PdCu2K2Se4 [C2/m] by r²SCAN -> volume per atom 22.6 Å³/atom
Pr3SbO3 [C2/m] by BSE on r2SCAN -> O K-edge linear dichroism 2.55 Mb, BSE core-exciton binding energy of the first O K-edge peak 0.5 eV